Crystal, Symmetry, Theory, Remark, ΔH_mix relative to TiSnSSe3 (P3m1) and ZrSnSSe3 (P3m1) [meV/atom]
monoclinic ZrTiSn2S2Se6, "Cm, #8", LDA, doubtful: it includes the strain energy of another functional's geometry, 1.997